{"formula": "K2HfF6 (potassium fluorohafnate)", "sg": "Fm-3m, No. 225", "xc": "DFT (r2SCAN)", "energy above hull (E_hull) [meV atom⁻¹]": 92, "E_coh [eV per atom]": 5.10, "mass density [g/cc]": 4.00, "SOC-corrected formation energy [eV per atom]": -3.619, "expt.": "K2HfF6 (C2/c): density = 4.76 g/cm³"}
{"formula": "MoMnC", "sg": "Pmn2_1, No. 31", "case": "(011) facet", "xc": "DFT (r2SCAN)", "surface formation energy [J/m2]": 2.36}
{"formula": "NiCmO3", "sg": "Pnma, No. 62", "xc": "hybrid DFT (HSE06)", "calculated spin-resolved band gap (one channel) [eV]": 4.06}
{"formula": "hexagonal MoTe2 (0001) on top of Na3P (0001)", "xc": "r²SCAN+rVV10", "work of separation (WoS) [J/m2]": 0.40, "smallest cross-interface atomic separation [Å]": 3.14, "interface dipole potential [eV]": 1.80}